With r2SCAN, we obtain for monoclinic Al1 Bi3 Cd3 Ga2 Te3 (Cc) an energy relative to the Cm order with 67% unlike pairs of -0.274 meV/atom.